Calculated properties

[DFT-r2SCAN] Cu2Al6O5(BO3)4 [#8]: lattice vibrational entropy at 50 K = 17 J/(mol K), lattice vibrational entropy at 100 K = 67 J/(mol K), lattice vibrational entropy at 200 K = 212 J/(mol K), lattice vibrational entropy at 298 K = 360 J/(mol K), lattice vibrational entropy at 600 K = 731 J/(mol K), lattice vibrational entropy at 1000 K = 1061 J/(mol K)
[r²SCAN+U] MgMnP4O12 [#15]: lattice vibrational entropy at 50 K = 18 J/(mol K), lattice vibrational entropy at 100 K = 67 J/(mol K), lattice vibrational entropy at 200 K = 180 J/(mol K), lattice vibrational entropy at 298 K = 279 J/(mol K), lattice vibrational entropy at 600 K = 515 J/(mol K), lattice vibrational entropy at 1000 K = 720 J/(mol K)
[r²SCAN+U] BaMnF5 [#19]: lattice vibrational entropy at 50 K = 19.6 J/(mol K), lattice vibrational entropy at 100 K = 60.9 J/(mol K), lattice vibrational entropy at 200 K = 135.1 J/(mol K), lattice vibrational entropy at 298 K = 191.1 J/(mol K), lattice vibrational entropy at 600 K = 303.1 J/(mol K), lattice vibrational entropy at 1000 K = 390.6 J/(mol K)
[DFT-r2SCAN] Sr2Si5N8 [#31]: lattice vibrational entropy at 50 K = 14 J/(mol K), lattice vibrational entropy at 100 K = 50 J/(mol K), lattice vibrational entropy at 200 K = 134 J/(mol K), lattice vibrational entropy at 298 K = 212 J/(mol K), lattice vibrational entropy at 600 K = 405 J/(mol K), lattice vibrational entropy at 1000 K = 578 J/(mol K)
[DFT-r2SCAN] TaCo3 [R-3m]: lattice vibrational entropy at 50 K = 8.4 J/(mol K), lattice vibrational entropy at 100 K = 33.6 J/(mol K), lattice vibrational entropy at 200 K = 83.2 J/(mol K), lattice vibrational entropy at 298 K = 118.8 J/(mol K), lattice vibrational entropy at 600 K = 185.6 J/(mol K), lattice vibrational entropy at 1000 K = 236.0 J/(mol K)
[DFT-r2SCAN] Cr23C6 [Fm-3m]: lattice vibrational entropy at 50 K = 17 J/(mol K), lattice vibrational entropy at 100 K = 113 J/(mol K), lattice vibrational entropy at 200 K = 374 J/(mol K), lattice vibrational entropy at 298 K = 594 J/(mol K), lattice vibrational entropy at 600 K = 1047 J/(mol K), lattice vibrational entropy at 1000 K = 1406 J/(mol K); vs experimental value: standard entropy 145 cal/(mol K) (298 K)
[r²SCAN+U+rVV10] Bi3Mn4O12(NO3) [#149]: lattice vibrational entropy at 50 K = 46 J/(mol K), lattice vibrational entropy at 100 K = 136 J/(mol K), lattice vibrational entropy at 200 K = 306 J/(mol K), lattice vibrational entropy at 298 K = 451 J/(mol K), lattice vibrational entropy at 600 K = 780 J/(mol K), lattice vibrational entropy at 1000 K = 1053 J/(mol K)
[DFT-r2SCAN] Cu2MgO4 [#160]: lattice vibrational entropy at 50 K = 4.2 J/(mol K), lattice vibrational entropy at 100 K = 21.7 J/(mol K), lattice vibrational entropy at 200 K = 71.4 J/(mol K), lattice vibrational entropy at 298 K = 119.0 J/(mol K), lattice vibrational entropy at 600 K = 224.7 J/(mol K), lattice vibrational entropy at 1000 K = 309.4 J/(mol K)